DFT results

At the B3LYP level, A15 Mo3Si shows a bulk elastic modulus of 252 GPa.
According to r²SCAN, Ba2Al7Ge in P-4m2, no. 115 has a bulk elastic modulus of 54 GPa.
At the r²SCAN level, TaIr in Pmma, no. 51 shows a bulk elastic modulus of 292 GPa.
According to HSE06, Pb3InO in Pm-3m has a bulk elastic modulus of 58 GPa.
According to r²SCAN, TaPt2 in I4/mmm, no. 139 has a bulk elastic modulus of 271 GPa.
At the HSE06 level, Sr2AlFeO6 in Fm-3m (remark: not the ground state) shows a bulk elastic modulus of 179 GPa.
According to r²SCAN, W2Co3Pt4 in C2/m, no. 12 has a bulk elastic modulus of 265 GPa.
According to r²SCAN, Cu2InSeS2 in Cc, no. 9 has a bulk elastic modulus of 74 GPa.
At the r²SCAN level, PdAuTeO6 in C2/c, no. 15 shows a bulk elastic modulus of 119 GPa.
At the r²SCAN level, Ba4SnIr2O12 in R-3m, no. 166 shows a bulk elastic modulus of 114 GPa.
According to r2SCAN+rVV10, chalcopyrite ZnSiAs2 in I-42d has a bulk elastic modulus of 80 GPa.
According to r²SCAN, Y6NiGa2 in P-62m, no. 189 has a bulk elastic modulus of 58 GPa.